Computed values

When Dy₃Sb₂Te(103) surface (Immm, #71) is calculated with r2SCAN+rVV10, the work function is 3.35 eV.
We ran DFT-LDA on the (112) surface of BaCaN4 (C2/m) and found that its work function is 2.40 eV.
We ran r²SCAN on the (100) surface of WMo5Al2 (P-4m2) (ending in half a plane of Mo over WMoAl) and found that its work function is 4.37 eV.
When the (101) surface of MgPt7Ge2 (I4/mmm) (ending in Pt over Mg) is calculated with r²SCAN, the work function is 4.66 eV.
When CaCu₄In(110) surface (F4̄3m, #216) (outermost layer CaCu₂In, subsurface 2 Cu) is calculated with r²SCAN, the work function is 3.31 eV.
When Nb₂AlC MAX phase(101̄0) surface is calculated with r²SCAN, the work function is 4.08 eV.
When the (110) surface of YSi3 (I4/mmm) (ending in YSi2 over Si) is calculated with r²SCAN, the work function is 3.88 eV.
When a sheet of Hf4S4Te3Se is calculated with GGA-PBEsol, the work function is 4.94 eV.